Computed values

monoclinic SrS3O10 [P21/c, #14] was studied in r²SCAN, where its elastic constant (C11) equals 46.0 GPa, its elastic constant (C12) equals 17.5 GPa, its elastic constant (C13) equals 6.4 GPa, its elastic constant (C22) equals 54.3 GPa, its elastic constant (C23) equals 18.8 GPa and its elastic constant (C33) equals 43.3 GPa.